* BaS₃ [Aea2]: PBEsol+D3(BJ) (remark: without LO-TO splitting) highest optical phonon frequency at Γ 462 cm-1
* AuLi₃ [Fm3̄m]: r2SCAN unscreened plasma energy of the conduction electrons 6.10 eV, energy of the lowest plasmon mode 4.02 eV, extent of the optically clear region above the plasmon energy 0.00 eV, negative of the ratio of the real to the imaginary part of the permittivity at 633 nm 4.1, solar absorptance α_s (opaque) 14 %, luminous transmittance of a 10 nm thick film 52 %
* Sr2Pt3Cu [R-3m]: r2SCAN ε_1 at 633 nm -1.4, imaginary part of the relative permittivity at 633 nm 21
* CdO₆Te₂Tl₂ [C2/m]: r²SCAN+rVV10 shifted to the HSE06 gap calculated offset of the absorption onset above the band gap 0.61 eV, lowest photon energy with direct absorption coefficient α_dir ≥ 10 μm⁻¹ 3.73 eV, α_dir(589 nm) 0.00 per μm, ideal PCE at 0.5 μm absorber thickness (direct transitions only) 4.4 %